Calculated properties

trigonal TaSnGaO6 in P312, trigonal / r²SCAN+rVV10 / unit cell volume: 97.65 Å³ / number of atoms in the cell: 9
NbSn2Se5S in Cm / HSE06+D3(BJ) / cell volume V: 423.7 Å³ / number of formula units Z: 2
triclinic FeCs4S5 in P-1, triclinic / r²SCAN+rVV10 / cell volume (Z = 2): 711.0 Å³
monoclinic Zn2CdMgTe2S2 in P2, monoclinic / GGA-PBEsol / unit cell volume: 205.3 Å³ / number of formula units Z: 1
orthorhombic Sc2Ba2O5 in Pbcm, orthorhombic / r²SCAN / unit cell volume (Z = 8): 1174 Å³ / volume per atom: 16.31 Å³
trigonal YLuO3 in P3m1, trigonal / MACE-MPA-0 (machine-learned potential) / unit-cell volume: 66.34 Å³ / number of formula units Z: 1
tetragonal PdV in P4/nmm, tetragonal / GGA-PBEsol / unit cell volume (4 atoms): 55.40 Å³
Bi3Sb2Te in P-3m1 / LDA / volume of the unit cell (6 atoms): 187.2 Å³